Within r2SCAN+rVV10 with HSE06 band edges, a cubic Nb(110)/cubic RuSi(110) Schottky contact (remark: this method failed a lab check: a barrier's change between two metals on one substrate) is found to have an n-type Schottky barrier of 0.42 eV and a p-type Schottky barrier of 0.28 eV.
Within r2SCAN+rVV10 with HSE06 band edges, P63/mmc Zr3Al3C5(0001) on Cmc21 SrBi2Ta2O9(100) (remark: this method failed a lab check: a barrier's change between two metals on one substrate) is found to have an n-type Schottky barrier of 0.38 eV and a p-type Schottky barrier of 3.36 eV.
Within r2SCAN+rVV10 with HSE06 band edges, I4/mcm TiSb2(101) on P63mc CdSe(10-10) (remark: this method failed a lab check: a barrier's change between two metals on one substrate) is found to have an n-type Schottky barrier of 0.0798 eV and a p-type Schottky barrier of 1.38 eV.
Within r2SCAN+rVV10 with HSE06 band edges, Ag(111) on PbWO4(001) (scheelite structure) is found to have an n-type Schottky barrier of 1.13 eV.
an orthorhombic LaRh(001)/orthorhombic GdGaO3(001) Schottky contact was studied in r2SCAN+rVV10 with HSE06 band edges (remark: this method failed a lab check: a barrier's change between two metals on one substrate; 4f levels left out), where its n-type Schottky barrier equals 2.18 eV and its p-type Schottky barrier equals 3.64 eV.
I4/mmm ZrAl3(001) on I4/mcm KN3(112) was studied in r2SCAN+rVV10 with HSE06 band edges (remark: this method failed a lab check: a barrier's change between two metals on one substrate), where its n-type Schottky barrier equals 1.99 eV and its p-type Schottky barrier equals 3.53 eV.
a W2B/4H-SiC(0001) Schottky junction was studied in r2SCAN with HSE06 band edges (remark: this method failed its lab check), where its n-type Schottky barrier equals 1.36 eV and its p-type Schottky barrier equals 1.78 eV.
a ZrPd3/AlGaAs2(001) Schottky junction was studied in r2SCAN with HSE06 band edges (remark: this method failed its lab check), where its n-type Schottky barrier equals 1.00 eV and its p-type Schottky barrier equals 0.74 eV.
In experiments on Ti on SiC (4H), the Schottky barrier for electrons is 1.1 eV ((0001) face, n-type, as-deposited contact, I-V). Within r2SCAN+rVV10 with HSE06 band edges, the Ti(0001)/4H-type SiC(11−20) interface is found to have an n-type Schottky barrier of 1.29 eV.
a 1T-TaS2 contact to MoSSe monolayer (S side down) was studied in r2SCAN+rVV10 with HSE06 band edges (remark: this method failed a lab check: a barrier's change between two contacts, against spectra), where its n-type Schottky barrier equals 0.815 eV and its p-type Schottky barrier equals 1.132 eV.
an YSi/Si(111) Schottky junction, with Se segregated at the interface was studied in r2SCAN with HSE06 band edges (remark: this method failed its lab check), where its n-type Schottky barrier equals 0.61 eV and its p-type Schottky barrier equals 0.51 eV.
Within r2SCAN with HSE06 band edges, a NbSi2/InAlP2(110) Schottky junction (remark: this method failed a lab check: a barrier's change between two contacts on one III–V crystal; this method failed a lab check: a barrier's change between two nitrides or other such compounds on Si or Ge) is found to have an n-type Schottky barrier of 0.961 eV and a p-type Schottky barrier of 1.27 eV.